First-principles data

## MgNi2Cu in I4/mmm
r2SCAN results
R(450 nm): 52 %
R(550 nm): 55 %
R(633 nm): 59 %
R(650 nm): 60 %

## YMg4Ga2 in Cmmm
r2SCAN results
R(450 nm): 67 %
R(550 nm): 63 %
R(633 nm): 64 %
R(650 nm): 63 %

## La4NiTe3 in Cmmm
r²SCAN+rVV10 results
R(450 nm): 26 %
R(550 nm): 29 %
R(633 nm): 32 %
R(650 nm): 32 %

## CaLaPdSn2 in C2/m
r2SCAN results
R(450 nm): 47 %
R(550 nm): 48 %
R(633 nm): 47 %
R(650 nm): 47 %

## Sc2MgAg2Au2In in P-4m2
r2SCAN results
R(450 nm): 41 %
R(550 nm): 45 %
R(633 nm): 57 %
R(650 nm): 60 %

## YIrGaAl4 in P4/mmm
r2SCAN results
R(450 nm): 53 %
R(550 nm): 50 %
R(633 nm): 49 %
R(650 nm): 50 %

## TiPd3Au4 in Immm
r2SCAN results
R(450 nm): 63 %
R(550 nm): 69 %
R(633 nm): 68 %
R(650 nm): 68 %

## Ba3Mg8Zn3 in Immm
r2SCAN results
R(450 nm): 62 %
R(550 nm): 64 %
R(633 nm): 68 %
R(650 nm): 68 %

## YPd6Ga4 in P-6m2
r2SCAN results
R(450 nm): 51 %
R(550 nm): 49 %
R(633 nm): 56 %
R(650 nm): 57 %

## BaAu2Zn3 in C2/m
r2SCAN results
R(450 nm): 62 %
R(550 nm): 69 %
R(633 nm): 70 %
R(650 nm): 71 %

## MgPtCuZn in F-43m
r2SCAN results
R(450 nm): 42 %
R(550 nm): 71 %
R(633 nm): 87 %
R(650 nm): 88 %

## Y2ZrIr2 in Immm
r2SCAN results
R(450 nm): 51 %
R(550 nm): 53 %
R(633 nm): 55 %
R(650 nm): 55 %

## HfMnRu2 in Fm-3m
r2SCAN results
R(450 nm): 50 %
R(550 nm): 51 %
R(633 nm): 50 %
R(650 nm): 51 %

## MgIrCuSn in F-43m
r2SCAN results
R(450 nm): 50 %
R(550 nm): 38 %
R(633 nm): 35 %
R(650 nm): 38 %

## Sc6AlAs2 in P-62m
r2SCAN results
R(450 nm): 34 %
R(550 nm): 42 %
R(633 nm): 52 %
R(650 nm): 52 %

## HoNiAl4 in Cmcm
r2SCAN results
R(450 nm): 58 %
R(550 nm): 57 %
R(633 nm): 56 %
R(650 nm): 57 %

## Ta2Nb2Tc in I4/mmm
r2SCAN results
R(450 nm): 56 %
R(550 nm): 55 %
R(633 nm): 57 %
R(650 nm): 58 %

## La5PSe4 in I4/mmm
r²SCAN+rVV10 results
R(450 nm): 19 %
R(550 nm): 17 %
R(633 nm): 16 %
R(650 nm): 17 %

## CaPdP in Pmc2_1
r2SCAN results
R(450 nm): 47 %
R(550 nm): 47 %
R(633 nm): 45 %
R(650 nm): 46 %

## La2Rh4Ge3P in P-4m2
r2SCAN results
R(450 nm): 47 %
R(550 nm): 43 %
R(633 nm): 44 %
R(650 nm): 47 %

## Nb3Fe in Pm-3n
r2SCAN results
R(450 nm): 63 %
R(550 nm): 66 %
R(633 nm): 70 %
R(650 nm): 70 %

## BaZn2SnGe in I4mm
r2SCAN results
R(450 nm): 59 %
R(550 nm): 52 %
R(633 nm): 54 %
R(650 nm): 54 %

## Pd4Pt3Cu2 in C2/m
r2SCAN results
R(450 nm): 64 %
R(550 nm): 68 %
R(633 nm): 70 %
R(650 nm): 71 %

## LaMg2Pt in Cmcm
r2SCAN results
R(450 nm): 55 %
R(550 nm): 59 %
R(633 nm): 60 %
R(650 nm): 59 %